DFT results

TiO2 (P3221) by SevenNet-0 (machine-learned potential) -> volume of the unit cell (9 atoms) 181.2 Å³, volume per atom 20.13 Å³
rhombohedral strontium niobium oxide (SrNbO3) (R-3c, rhombohedral) by AM05 -> volume of the unit cell (hexagonal axes) 391.5 Å³, number of formula units Z 6
monoclinic vanadium(V) oxide (V2O5) (Cc, monoclinic) by r2SCAN+U -> volume of the conventional unit cell (Z = 4) 376.6 Å³
tetragonal Pt-Ni-Ga compound PtNi2Ga (P4/mmm, tetragonal) by optB88-vdW -> conventional cell volume (Z = 1) 52.16 Å³, volume per atom 13.04 Å³
trigonal YHI2 (P3m1, trigonal) by r2SCAN+D4 -> unit cell volume 108.7 Å³, number of formula units Z 1
trigonal platinum palladium silicide (Pt2Pd3Si4) (P3m1, trigonal) by PBEsol+SOC -> unit cell volume (Z = 1) 142.5 Å³
cubic magnesium zinc sulfide (Mg3ZnS4) (P-43m, cubic) by r2SCANh -> unit-cell volume 174.9 Å³, number of formula units Z 1, volume per atom 21.86 Å³
tetragonal BaPCl (I4mm, tetragonal) by PBEsol -> cell volume V 181.6 Å³, number of atoms in the cell 6, volume per atom 30.26 Å³
Ag2GaBO4 (I-4) by HSE06 -> cell volume V (16 atoms) 180.8 Å³
rhombohedral TlCsGe2Cl6 (R3, rhombohedral) by r2SCAN+rVV10 -> unit cell volume (hexagonal axes) 902.1 Å³, number of formula units Z 3, volume per atom 30.07 Å³
Pt4CuAgGa2 (Cmmm) by PET-OMat-S (machine-learned potential) -> cell volume 241.2 Å³, number of atoms in the cell 16, volume per atom 15.08 Å³
monoclinic TiPt3TeSe7 (Cm, monoclinic) by r2SCAN+D3(BJ) -> unit cell volume 543.2 Å³, number of formula units Z 2